crystal & symmetry & functional & result \\
\hline
tetradymite (Bi2Te2S) & R-3m & rVV10 & volume of the conventional unit cell (hexagonal axes) 491.6 Å³; number of atoms in the cell 15 \\
Zn2GeO4 & Imma & hybrid DFT (HSE06) & volume of the conventional unit cell 293.2 Å³; number of atoms in the cell 28 \\
monoclinic In$_3$Se$_2$ & C2/m, #12 & DFT-LDA & volume of the conventional unit cell 251.6 Å³; number of atoms in the cell 10 \\
monoclinic Ba$_3$Ga$_3$N$_5$ & C2/c, #15 & PBE0 & volume of the conventional unit cell (Z = 8) 1525 Å³ \\
hexagonal LiSnP & P6$_3$mc, #186 & DFT (PBEsol) & volume of the conventional unit cell (Z = 2) 118.2 Å³ \\
trigonal Zr$_2$TaC$_3$ & P$\bar{3}$m1, #164 & DFT (r2SCAN) & volume of the conventional unit cell (6 atoms) 74.14 Å³ \\
cubic Ba$_2$NbMoO$_6$ & Fm$\bar{3}$m, #225 & DFT (r2SCAN) & volume of the conventional unit cell 549.6 Å³; number of formula units Z 4 \\
orthorhombic CsGdCdSe$_3$ & Cmcm, #63 & r2SCANh & volume of the conventional unit cell (Z = 4) 780.7 Å³ \\
tetragonal GeSnO$_4$ & P$\bar{4}$m2, #115 & AM05 & volume of the conventional unit cell 65.03 Å³; number of atoms in the cell 6; volume per atom 10.84 Å³ \\
rhombohedral Zr$_2$InN & R3m, #160 & AM05 & volume of the conventional unit cell (hexagonal axes) 205.5 Å³; number of atoms in the cell 12 \\
hexagonal RbAgTe & P$\bar{6}$m2, #187 & DFT (PBEsol) & volume of the conventional unit cell 100.6 Å³; number of atoms in the cell 3; volume per atom 33.53 Å³ \\
monoclinic Ag$_2$HgSnS$_3$Se & Cm, #8 & DFT (r2SCAN) & volume of the conventional unit cell 408.0 Å³; number of atoms in the cell 16 \\
B4 MgSe & - & WC & volume of the conventional unit cell (4 atoms) 107.0 Å³ \\
Ta5Cu & Cmmm & DFT (r2SCAN) & volume of the conventional unit cell 205.2 Å³; number of atoms in the cell 12; volume per atom 17.10 Å³ \\
orthorhombic LiAc$_2$PuS$_5$ & Cmc2$_1$, #36 & DFT (r2SCAN) & volume of the conventional unit cell 879.1 Å³; number of atoms in the cell 36 \\
2H-InAs & - & revPBE & volume of the conventional unit cell (Z = 2) 120.4 Å³ \\